Calculations on hole-type charge carriers in trigonal CaZrTeO6 [P-31c] with HSE06+SOC (remark: The holes are so heavy that they may hop rather than move in bands, which the calculation assumes) yield a highest power factor over relaxation time (300 K) of 21 ×10¹⁰ W/(m K² s), a highest power factor over relaxation time (600 K) of 22 ×10¹⁰ W/(m K² s) and a highest power factor over relaxation time (900 K) of 22 ×10¹⁰ W/(m K² s). Calculations on amorphous Si0.308N0.434H0.258 (2.3 g/cm3) with r2SCAN+rVV10 (remark: a learned potential made the glass) yield a harmonic heat capacity (500 K) of 1.16 J/(g K) and a harmonic heat capacity (600 K) of 1.25 J/(g K). With HSE06+SOC, we obtain for holes in KGeON [Pca21] a Seebeck coefficient at 300 K (doping 1e+18 per cm³) of 644 μV/K, a Seebeck coefficient at 300 K (doping 1e+19 per cm³) of 446 μV/K, a Seebeck coefficient at 300 K (doping 1e+20 per cm³) of 253 μV/K and a Seebeck coefficient at 300 K (doping 1e+21 per cm³) of 99 μV/K. Calculations on orthorhombic Sc7Si2Te2 [Imm2] with r2SCAN yield a bulk modulus of 77 GPa.